Computed values

Task: estimate the DFT (r2SCAN) result for Zr₉In₂Sn in No. 123.
Answer: volume 22.2 Å³ per atom

Q: What does DFT (r2SCAN) give for HfTiIn2 in P4/mmm?
A: The bulk modulus is 99 GPa.

Task: estimate the DFT (r2SCAN) result for a (10-11)-oriented surface of PdPt₃Cu₂ in No. 164 (3 Pt termination above PdCu₂).
Answer: work function 5.27 eV

Q: What does r2SCAN+rVV10 give for LaInSnBi in No. 47?
A: The field gradient Vzz (La) is -1.94 ×10²¹ V/m², the field gradient's asymmetry (La) is 0.98, the quadrupole coupling size (La) is 9.65 MHz, the highest NQR line (La) is 1.85 MHz, the field gradient Vzz (In) is 8.87 ×10²¹ V/m² and the field gradient's asymmetry (In) is 0.81.

Task: estimate the hybrid DFT (HSE06) result for a pair made of N on the O site and Y on the Ti site in anatase (TiO₂).
Answer: metastable transition level above valence band (+3/+2) 2.40 eV, metastable transition level below conduction band (+3/+2) 1.25 eV, metastable transition level above valence band (+2/+1) 1.65 eV, metastable transition level below conduction band (+2/+1) 1.99 eV, metastable transition level above valence band (+1/0) 2.74 eV and metastable transition level below conduction band (+1/0) 0.91 eV

Task: estimate the r2SCAN+rVV10 result for Rb₃Tl₂InCl₆ in No. 12.
Answer: energy above hull 53 meV/atom, cohesive energy 3.15 eV/atom, density 4.09 g/cm³ and formation energy with spin-orbit coupling -1.647 eV/atom

Task: estimate the r2SCAN with HSE06 band edges result for interstitial H in Ba2NdSbO6 in R-3 (in the growth that favours it most).
Answer: formation energy with Fermi level in mid gap 1.30 eV

Q: What does r2SCAN with HSE06 band edges give for Zr on the La site in Li₅La₅Si₄N₁₂ in No. 117 (Wyck. 2d, x/a = 0, y/b = 0.5, z/c = 0.5) (remark: further charges may be stable)?
A: The unpaired electrons (charge +1) is 0.00 and the unpaired electrons (charge 0) is 1.

Task: estimate the DFT (r2SCAN) result for Ba₃O₂ in No. 109 (remark: doubtful: the gap is so narrow that the bands may be crossed or inverted).
Answer: calculated smallest direct gap 0.416 eV

Task: estimate the r2SCAN shifted to the HSE06 gap result for SrPdP2O7 in Imma.
Answer: refractive index at 589 nm (along a) 1.74, refractive index at 589 nm (along b) 1.80 and refractive index at 589 nm (along c) 1.84

Q: What does HSE06+D3 give for GaCl₂I in No. 2 (under an applied pressure of 2 GPa)?
A: The longest distance from Ga to its first shell of neighbours is 2.135 Å and the change in volume is -16.82 %.

Q: What does DFT (r2SCAN) give for Sm3MnGaS7 in P63?
A: The vibrational free energy (50 K) is 35 meV/atom, the vibrational free energy (100 K) is 32 meV/atom, the vibrational free energy (200 K) is 15 meV/atom, the vibrational free energy (298 K) is -13 meV/atom, the vibrational free energy (600 K) is -140 meV/atom and the vibrational free energy (1000 K) is -367 meV/atom.